Calculated properties

formula  space group  case  functional  remark  result
Bi₂TeS₂  R3̄m, no. 166  (0001) slab  r2SCAN+rVV10  -  surface energy σ 0.15 J m⁻²
4H-SiC  P63mc  B on Si's site next to interstitial F  DFT-r2SCAN  B_Si–F_i can rearrange into a lower defect  metastable (0/1-) defect level above the top of the valence band 2.23 eV; metastable (1-/2-) defect level above the top of the valence band 1.26 eV
SrMgO₂  Pnma, no. 62  at 300 kelvin  DFT-r2SCAN  -  frequency at 50% cumulative lattice thermal conductivity for 100 nm grains 106 cm^-1; frequency at 90% cumulative lattice thermal conductivity for 100 nm grains 366 cm^-1
Al₀.₃₁₂₅Ga₀.₆₈₇₅As₀.₃₇₅Sb₀.₆₂₅/Al₀.₁₈₇₅Ga₀.₈₁₂₅As₀.₁₂₅Sb₀.₈₇₅, (001) orientation, at the in-plane lattice constant of AlAs₀.₆₂₅Sb₀.₃₇₅  -  -  HSE06 + SOC  -  CBO (Al₀.₁₈₇₅Ga₀.₈₁₂₅As₀.₁₂₅Sb₀.₈₇₅ relative to Al₀.₃₁₂₅Ga₀.₆₈₇₅As₀.₃₇₅Sb₀.₆₂₅) -0.042 eV; VBO (Al₀.₃₁₂₅Ga₀.₆₈₇₅As₀.₃₇₅Sb₀.₆₂₅ relative to Al₀.₁₈₇₅Ga₀.₈₁₂₅As₀.₁₂₅Sb₀.₈₇₅) -0.275 eV; calculated energy gap of Al₀.₃₁₂₅Ga₀.₆₈₇₅As₀.₃₇₅Sb₀.₆₂₅ 1.128 eV; calculated energy gap of Al₀.₁₈₇₅Ga₀.₈₁₂₅As₀.₁₂₅Sb₀.₈₇₅ 0.811 eV
monolayer InOCl stacked on monolayer PbI₂  -  -  HSE06 with r2SCAN's spin-orbit shift  -  calculated energy gap of PbI₂ 2.54 eV; calculated energy gap of InOCl 4.25 eV
Ba3Ca2Bi4  C2/m  -  r2SCAN+rVV10  -  solar-weighted absorptance of an optically thick sample 65 %; T_lum (film thickness 10 nm) 31 %; hyperbolic window width 0.07 eV; average interband ε₂ between 800 and 2500 nm 2.0
C₃₀H₃₀Dy₂N₂O₁₆  P1̄, no. 2  -  r2SCAN+rVV10  -  Bader volume averaged over N sites 11.3 Å^3; Bader volume averaged over H sites 5.7 Å^3; Bader volume averaged over Dy sites 12.8 Å^3; Bader volume averaged over C sites 9.2 Å^3; Bader volume averaged over O sites 15.9 Å^3
Y₂Au₃Ga₆  P6̄2m, no. 189  -  DFT-r2SCAN  -  optical absorption per unit volume of a small spherical particle in water between 400 and 700 nm 11 μm²/μm³; optical absorption per unit volume of a small spherical particle in water between 700 and 1350 nm 5.4 μm²/μm³
CuAu(101) on MoSi2(001) (molybdenum disilicide structure)  -  -  r2SCAN+rVV10  -  separation work 2.62 J m⁻²; interfacial work of adhesion (bounded above by 2γ of the metal) 2.62 J m⁻²; contact angle 30 °; interfacial separation 1.91 Å
Ag₃BiCd₂O₆  C2/m, no. 12  -  r2SCAN + SOC  The undoped crystal's own electrons and holes change the coefficient by 10 μV/K or more up to 10²¹ per cm³ at 300 K, up to 10²¹ at 600 K and up to 10²¹ at 900 K, and the second set's often at heavier doping and lower temperature too. Those values, of which some even have their sign reversed, hang on the overlap, and on giving electrons and holes the same relaxation time. r2SCAN can close a real gap. HSE06 gives these bands a gap of 0.76 eV  intrinsic carrier density at 300 K 4.8e+19 per cm³; intrinsic carrier density at 600 K 9.6e+19 per cm³; intrinsic carrier density at 900 K 1.6e+20 per cm³
RbScS₂  R3̄m, no. 166  at 300 kelvin  DFT-r2SCAN  -  lattice component of thermal conductivity (κ_l) 4.6 W/m-K; k_L (no isotope scattering) 4.6 W/m-K; phonon thermal conductivity κ_ph in grains of size 100 nm 3.2 W/m-K; lattice thermal diffusivity 2.9 mm²/s; constant-volume heat capacity 1.58 MJ/(m³ K); heat-capacity-weighted anharmonic linewidth (% of frequency) 2.0
Sr₂Ru₃O₈  C2/m, no. 12  -  DFT-r2SCAN  -  pressure shift rate of the highest-frequency vibrational mode 3.9 cm-1/GPa; −d ln ω_max/d ln V 0.78; γ_min for phonon modes with ω ≥ 50 cm-1 -0.7; bulk modulus (K) 124 GPa